Computed values

r2SCAN+rVV10 gives GaInCu$_2$Te$_4$ [I$\bar{4}$] a shear modulus of 24.4 GPa, a Young's modulus of 63.8 GPa, a Poisson ratio of 0.31, a density of 6.02 g/cm³, a hydrostatic bulk modulus of 54.8 GPa and a universal anisotropy index of 0.74.
r²SCAN gives CuPt$_{12}$Ni$_3$ [P4/mmm] a density of 18.7 g/cm³.
When SnCdP2 (I-42d) is measured, the formation enthalpy is -89.8 kJ/mol. RPBE predicts that chalcopyrite SnCdP$_2$ has a formation energy of -0.1 eV/atom.
r²SCAN gives CoY$_4$Ge$_8$ [Pmm2] a states at the Fermi level per eV per atom of its element (Y 4d) of 0.40, a states at the Fermi level per eV per atom of its element (Co 3d) of 0.92, a states at the Fermi level per eV per atom of its element (Ge 4s) of 0.019 and a states at the Fermi level per eV per atom of its element (Ge 4p) of 0.24.
HSE06 with spin-orbit coupling gives Na6Pd3TeS5 [Cm] a band gap with spin-orbit coupling in HSE06 of 0.77 eV, a spin splitting at the valence edge in HSE06 of 261 meV, a linear coefficient of the valence edge's spin splitting in HSE06 of 1.68 eV Å, a share of Rashba's pattern in the valence edge's spins in HSE06 of 50 %, a share of the valence edge's spins on one axis in HSE06 of 100 % and an overall share of the valence edge's spins on one axis in HSE06 of 100 %.
HSE gives RbCsH$_2$S$_2$ [Pm] (-0.75% (100) biaxial strain) a calculated band gap of 4.2 eV.
r2SCAN+rVV10 gives Bi$_3$Sb$_2$ [Cm] a states at the Fermi level of 0.028 per eV per atom.
r²SCAN gives NiZrHf [Fmmm] a colour CIELAB (L*) of 82, a colour CIELAB (a*) of 1, a colour CIELAB (b*) of 5 and a colour CIELAB (C*) of 5.
r2SCAN+rVV10 gives P-3m1 Ta2C(01-11) on C2/m Y2Si2O7(110) (remark: this method failed a lab check: work of separation) a work of separation of 1.52 J/m².
r²SCAN predicts that Sc4Ni2Ru [R-3m] has a plasma frequency of 3.95 eV, a rms Fermi velocity of 4.50 ×10⁵ m/s, a resistivity times mean free path of 14.5 ×10⁻¹⁶ Ω m², a lowest plasma frequency of 3.87 eV, a highest plasma frequency of 4.09 eV and a resistivity times mean free path along best axis of 13.8 ×10⁻¹⁶ Ω m².
r²SCAN gives Ir$_2$Ba [P4$_3$32] a density of states within about 0.4 eV of the Fermi level of 0.590 states/eV per atom.
r²SCAN gives Ag$_3$Ca$_2$Ge [Fmmm] a formation energy of -0.3 eV/atom.